Simulation summary

compound & symmetry & system & theory & remark & result \\
\hline
1T-PtS2 & No. 164 & - & HSE06 + SOC & - & Sa (undoped, 600 K) -571 uV/K; Sa (undoped, 900 K) -331 uV/K; Seebeck coefficient Sc of the undoped material at 900 K -154 uV/K \\
triclinic Pd13Se2 & No. 2 & - & r2SCAN meta-GGA & - & elastic stiffness constant C24 -4.5 GPa; elastic stiffness constant C25 15.8 GPa; elastic stiffness constant C26 -2.3 GPa; elastic stiffness constant C34 -5.5 GPa; elastic stiffness constant C35 -2.5 GPa; elastic stiffness constant C36 2.3 GPa \\
trigonal PtS2Se2Ti & No. 164 & - & r2SCAN+D3(BJ) & - & average volume per atom 20.6 A^3/atom \\
AgCu3Se2 & C2/m & - & HSE06 hybrid DFT & - & near-Fermi-level density of states (DOS, window half-width ≈ 0.4 eV) 0.052 states/eV per atom \\
cubic Ba2O6PtZr & No. 225 & CB electrons & HSE06 + SOC & - & S (900 K, doping 1e+18 cm⁻³) -725 uV/K; S (900 K, doping 1e+19 cm⁻³) -526 uV/K; S (900 K, doping 1e+20 cm⁻³) -328 uV/K; S (900 K, doping 1e+21 cm⁻³) -135 uV/K \\
monoclinic C14H14N4O3S & No. 4 & - & r2SCAN+rVV10 & - & average partial charge on carbon by Bader partitioning 0.44 e; average partial charge on hydrogen by Bader partitioning 0.21 e; average partial charge on oxygen by Bader partitioning -1.27 e; average partial charge on nitrogen by Bader partitioning -1.34 e; average partial charge on sulfur by Bader partitioning -0.04 e \\
triclinic Hf3IrO12Sr4 & No. 2 & - & HSE06 hybrid DFT & - & theoretical energy band gap 1.10 eV \\
tetragonal GeHf3O8 & No. 121 & CB electrons & HSE06 + SOC & - & S (600 K, doping 1e+18 cm⁻³) -773 uV/K; S (600 K, doping 1e+19 cm⁻³) -575 uV/K; S (600 K, doping 1e+20 cm⁻³) -378 uV/K; S (600 K, doping 1e+21 cm⁻³) -192 uV/K \\
triclinic Cr3Nb2O16Ti3 & No. 1 & - & r2SCAN+U & - & magnetization 0.34 T \\
triclinic ordered Mg5N2Se0.5S1.5 & No. 1 & - & PET-OMAD-S (machine-learned potential) & without LO-TO splitting & highest optical phonon frequency at Γ 549 cm-1 \\
AgNi2AsO6 & R3 & neutral As vacancy, 40-atom cell, from the pure elements & MS1 & doubtful: it includes the strain energy of another functional's geometry & formation enthalpy 6.94 eV \\
tetragonal CoCu3Ni12 & No. 123 & - & r2SCAN meta-GGA & - & K0 209 GPa \\